First-principles data

| Crystal | Space group | Method | Result | experimental value |
|---|---|---|---|---|
| strontium iridium silicide Sr3Ir4Si4 | I-43m, cubic | r2SCAN meta-GGA | hull distance 13 meV per atom; cohesive energy Ec 5.65 eV/atom; DOS at EF 0.49 per eV per atom; bare Sommerfeld coefficient 12.5 mJ/(mol K²); ρ_calc 8.79 g/cc; SOC-corrected formation energy -0.857 eV/atom | - |
| Sr-Mg-Ag compound Sr3Mg7Ag2 | R-3m, rhombohedral | r2SCAN meta-GGA | hull distance 28 meV per atom; cohesive energy Ec 2.06 eV/atom; DOS at EF 0.65 per eV per atom; bare Sommerfeld coefficient 18.4 mJ/(mol K²); ρ_calc 3.22 g/cc | - |
| Ti5PdZn6 | Immm | r2SCAN meta-GGA | hull distance 64 meV per atom; cohesive energy Ec 3.30 eV/atom; DOS at EF 0.52 per eV per atom; bare Sommerfeld coefficient 14.8 mJ/(mol K²); ρ_calc 6.76 g/cc | - |
| Nb-V-Mo compound Nb2V3Mo2 | R-3m, rhombohedral | r2SCAN meta-GGA | hull distance 67 meV per atom; cohesive energy Ec 5.49 eV/atom; DOS at EF 0.92 per eV per atom; bare Sommerfeld coefficient 15.26 mJ/(mol K²); ρ_calc 8.18 g/cc | - |
| La6SbAs3Te2 | C2/m, monoclinic | r2SCAN+rVV10 | hull distance 4 meV per atom; cohesive energy Ec 5.37 eV/atom; DOS at EF 0.37 per eV per atom; bare Sommerfeld coefficient 10.6 mJ/(mol K²); ρ_calc 6.28 g/cc; SOC-corrected formation energy -1.837 eV/atom | - |
| yttrium silicide Y2Si | Cmcm, orthorhombic | r2SCAN meta-GGA | hull distance 79 meV per atom; cohesive energy Ec 4.92 eV/atom; DOS at EF 0.27 per eV per atom; bare Sommerfeld coefficient 1.92 mJ/(mol K²); ρ_calc 4.36 g/cc | - |
| zirconium vanadium palladium nitride Zr2VPdN | P4/mmm, tetragonal | r2SCAN meta-GGA | hull distance 37 meV per atom; cohesive energy Ec 6.01 eV/atom; DOS at EF 0.32 per eV per atom; bare Sommerfeld coefficient 3.75 mJ/(mol K²); ρ_calc 7.48 g/cc | - |
| lithium silver cadmium chloride LiAg2CdCl6 | R3, rhombohedral | r2SCAN meta-GGA | hull distance 31 meV per atom; cohesive energy Ec 2.72 eV/atom; DOS at EF 0.53 per eV per atom; bare Sommerfeld coefficient 12.4 mJ/(mol K²); ρ_calc 4.02 g/cc | - |
| Zr-W-Al compound ZrWAl | R-3m, rhombohedral | r2SCAN meta-GGA | hull distance 62 meV per atom; cohesive energy Ec 6.06 eV/atom; DOS at EF 0.49 per eV per atom; bare Sommerfeld coefficient 3.48 mJ/(mol K²); ρ_calc 9.17 g/cc; SOC-corrected formation energy -0.302 eV/atom | - |
| titanium tin silicide Ti5Sn3Si | P63/mcm, hexagonal | r2SCAN meta-GGA | hull distance 0.0 meV per atom; cohesive energy Ec 4.74 eV/atom; DOS at EF 0.65 per eV per atom; bare Sommerfeld coefficient 13.77 mJ/(mol K²); ρ_calc 6.45 g/cc; SOC-corrected formation energy -0.537 eV/atom | - |
| Ca-Ag-Zn compound Ca5Ag12Zn2 | C2/m, monoclinic | r2SCAN meta-GGA | hull distance 79 meV per atom; cohesive energy Ec 2.69 eV/atom; DOS at EF 0.38 per eV per atom; bare Sommerfeld coefficient 17.1 mJ/(mol K²); ρ_calc 6.67 g/cc | - |
| yttrium nickel rhodium silicide YNiRh2Si2 | Imma, orthorhombic | r2SCAN meta-GGA | hull distance 11 meV per atom; cohesive energy Ec 5.84 eV/atom; DOS at EF 0.33 per eV per atom; bare Sommerfeld coefficient 4.62 mJ/(mol K²); ρ_calc 7.57 g/cc | - |
| lanthanum platinum silicide La3Pt4Si2 | C2/m, monoclinic | r2SCAN meta-GGA | hull distance 23 meV per atom; cohesive energy Ec 6.10 eV/atom; DOS at EF 0.53 per eV per atom; bare Sommerfeld coefficient 11.16 mJ/(mol K²); ρ_calc 10.29 g/cc; SOC-corrected formation energy -1.204 eV/atom | - |
| cesium platinum phosphide Cs3PtP2 | C2/c, monoclinic | r2SCAN+rVV10 | hull distance 40 meV per atom; cohesive energy Ec 3.15 eV/atom; DOS at EF 0.13 per eV per atom; bare Sommerfeld coefficient 1.80 mJ/(mol K²); ρ_calc 5.36 g/cc; SOC-corrected formation energy -0.549 eV/atom | - |
| Y2Fe3Si | P63/mmc | r2SCAN meta-GGA | hull distance 88 meV per atom; cohesive energy Ec 4.75 eV/atom; DOS at EF 0.12 per eV per atom; bare Sommerfeld coefficient 1.74 mJ/(mol K²); ρ_calc 6.23 g/cc | - |
| silver manganese bromide Ag3Mn2Br8 | C2/m, monoclinic | r2SCAN+U+rVV10 | hull distance 79 meV per atom; DOS at EF 0.48 per eV per atom; bare Sommerfeld coefficient 14.8 mJ/(mol K²); ρ_calc 4.86 g/cc | - |
| Mg3Rh3As | R-3m | r2SCAN meta-GGA | hull distance 87 meV per atom; cohesive energy Ec 4.01 eV/atom; DOS at EF 0.42 per eV per atom; bare Sommerfeld coefficient 6.93 mJ/(mol K²); ρ_calc 6.76 g/cc | - |
| Mg-Pt-Cu compound Mg2Pt3Cu2 | Cmmm, orthorhombic | r2SCAN meta-GGA | hull distance 105 meV per atom; cohesive energy Ec 4.53 eV/atom; DOS at EF 0.31 per eV per atom; bare Sommerfeld coefficient 5.11 mJ/(mol K²); ρ_calc 12.46 g/cc; SOC-corrected formation energy -0.474 eV/atom | - |
| La-Co-Ag compound La5CoAg2 | Pbam, orthorhombic | r2SCAN meta-GGA | hull distance 23 meV per atom; cohesive energy Ec 3.90 eV/atom; DOS at EF 1.14 per eV per atom; bare Sommerfeld coefficient 21.52 mJ/(mol K²); ρ_calc 6.69 g/cc | - |
| Pd-Ag-Bi compound PdAg2Bi | F-43m, cubic | r2SCAN meta-GGA | hull distance 118 meV per atom; cohesive energy Ec 3.06 eV/atom; DOS at EF 0.26 per eV per atom; bare Sommerfeld coefficient 2.44 mJ/(mol K²); ρ_calc 11.43 g/cc; SOC-corrected formation energy 0.013 eV/atom | - |
| MgAu4Zn2Ga | R-3m | r2SCAN meta-GGA | hull distance 60 meV per atom; cohesive energy Ec 2.92 eV/atom; DOS at EF 0.24 per eV per atom; bare Sommerfeld coefficient 4.56 mJ/(mol K²); ρ_calc 12.89 g/cc; SOC-corrected formation energy -0.281 eV/atom | - |
| Ca-Mg-Sn compound CaMg5Sn6 | Immm, orthorhombic | r2SCAN meta-GGA | hull distance 117 meV per atom; cohesive energy Ec 2.70 eV/atom; DOS at EF 0.39 per eV per atom; bare Sommerfeld coefficient 11.0 mJ/(mol K²); ρ_calc 5.00 g/cc; SOC-corrected formation energy -0.181 eV/atom | - |
| vanadium chromium boride VCrB3 | Cmcm, orthorhombic | r2SCAN meta-GGA | hull distance 61 meV per atom; cohesive energy Ec 5.93 eV/atom; DOS at EF 0.32 per eV per atom; bare Sommerfeld coefficient 3.75 mJ/(mol K²); ρ_calc 5.48 g/cc | - |
| Ca-Y-Pd compound Ca5YPd6 | Cmmm, orthorhombic | r2SCAN meta-GGA | hull distance 1 meV per atom; cohesive energy Ec 3.98 eV/atom; DOS at EF 0.26 per eV per atom; bare Sommerfeld coefficient 7.4 mJ/(mol K²); ρ_calc 5.96 g/cc | - |
| NaCl-type plutonium arsenide (PuAs) | - | r2SCAN+rVV10 | hull distance 0.0 meV per atom; cohesive energy Ec 4.75 eV/atom; DOS at EF 0.19 per eV per atom; bare Sommerfeld coefficient 0.88 mJ/(mol K²); ρ_calc 10.19 g/cc; SOC-corrected formation energy -1.361 eV/atom | density 10.39 g/cm³ (NaCl type, X-ray density, X-ray diffraction) |
| CaCo2AsP | I4mm, tetragonal | r2SCAN meta-GGA | hull distance 63 meV per atom; cohesive energy Ec 4.28 eV/atom; DOS at EF 0.43 per eV per atom; bare Sommerfeld coefficient 5.10 mJ/(mol K²); ρ_calc 5.79 g/cc | - |
| cobalt germanide Co5Ge3 | Cmcm, orthorhombic | r2SCAN meta-GGA | hull distance 127 meV per atom; cohesive energy Ec 4.36 eV/atom; DOS at EF 0.14 per eV per atom; bare Sommerfeld coefficient 2.56 mJ/(mol K²); ρ_calc 8.64 g/cc | - |
| barium magnesium copper antimonide Ba2MgCu3Sb4 | P-4m2, tetragonal | r2SCAN+rVV10 | hull distance 15 meV per atom; cohesive energy Ec 3.63 eV/atom; DOS at EF 0.10 per eV per atom; bare Sommerfeld coefficient 2.4 mJ/(mol K²); ρ_calc 6.60 g/cc; SOC-corrected formation energy -0.641 eV/atom | - |
| Ca-Ac-Zn compound CaAcZn2 | Fm-3m, cubic | r2SCAN meta-GGA | hull distance 0.0 meV per atom; cohesive energy Ec 2.42 eV/atom; DOS at EF 0.63 per eV per atom; bare Sommerfeld coefficient 5.96 mJ/(mol K²); ρ_calc 6.03 g/cc; SOC-corrected formation energy -0.282 eV/atom | - |
| La-Cu-In compound LaCuIn2 | I4/mmm, tetragonal | r2SCAN meta-GGA | hull distance 68 meV per atom; cohesive energy Ec 3.59 eV/atom; DOS at EF 0.49 per eV per atom; bare Sommerfeld coefficient 4.60 mJ/(mol K²); ρ_calc 7.54 g/cc | - |
| Y-Zr-Bi compound YZrBi | I4/mmm, tetragonal | r2SCAN+rVV10 | hull distance 53 meV per atom; cohesive energy Ec 5.00 eV/atom; DOS at EF 0.80 per eV per atom; bare Sommerfeld coefficient 5.67 mJ/(mol K²); ρ_calc 8.20 g/cc; SOC-corrected formation energy -0.679 eV/atom | - |
| W3O8 | Cmmm | r2SCAN+U | hull distance 14 meV per atom; DOS at EF 0.07 per eV per atom; bare Sommerfeld coefficient 1.9 mJ/(mol K²); ρ_calc 8.92 g/cc; Fermi-level density of states g(EF) in the presence of SOC 0.07 per eV per atom | - |